Computed values

r²SCAN predicts that Rb$_2$InScS$_4$ in No. 10 (remark: without LO-TO splitting) has a top zone-centre optical mode of 304 cm-1.

r²SCAN gives CsRbLi$_4$Br$_6$ in No. 12 (in the CsRbLi$_4$Cl$_6$ lattice) (remark: without LO-TO splitting) a top zone-centre optical mode of 415 cm-1.

GGA-PBEsol gives CaMg2As2O8 in P-3 (remark: without LO-TO splitting) a top zone-centre optical mode of 985 cm-1.

r²SCAN predicts that K$_2$Zn$_2$Be$_2$Si$_3$O$_{11}$ in No. 74 (remark: without LO-TO splitting) has a top zone-centre optical mode of 1101 cm-1.

r²SCAN gives gallium niobate in No. 30 (remark: without LO-TO splitting) a top zone-centre optical mode of 854 cm-1.

GGA-PBEsol predicts that Ti$_4$AuZn in No. 123 (remark: without LO-TO splitting) has a top zone-centre optical mode of 297 cm-1.

rVV10 gives tin selenide in No. 139 (at 2 GPa) (remark: without LO-TO splitting) a top zone-centre optical mode of 158 cm-1.

PET-MAD-S 1.6 (machine-learned potential) predicts that Ag$_{12}$AuSb$_3$ in No. 42 (remark: without LO-TO splitting) has a top zone-centre optical mode of 143 cm-1.

HSEsol gives ScNb2B6 in P6/mmm (remark: without LO-TO splitting) a top zone-centre optical mode of 857 cm-1.

GGA-PBEsol gives chalcopyrite magnesium silicon arsenide (at 0.5 GPa) (remark: without LO-TO splitting) a top zone-centre optical mode of 393 cm-1.

r²SCAN gives Na2UO4 in Pbam (+1.5% shear strain between [100] and [010]) (remark: without LO-TO splitting) a top zone-centre optical mode of 761 cm-1.

PET-OMAD-S (machine-learned potential) gives Ge$_3$Sn$_6$C in No. 160 (at 6 GPa) (remark: without LO-TO splitting) a top zone-centre optical mode of 550 cm-1.